With DFT-r2SCAN, we obtain for MoRuScO6 (P-42_1m) a heat of formation of -2.31 eV per atom. Calculations on Mn4PdAl5 (P4/mmm) with DFT-PBEsol yield a heat of formation of -0.37 eV per atom. Calculations on SnZnTl2Se4 (I-42m) with MS-PBEl yield a heat of formation of -0.42 eV per atom. Calculations on Au2ScMgSi2 (P-6m2) with PET-OMat-S (machine-learned potential) yield a heat of formation of -0.58 eV per atom.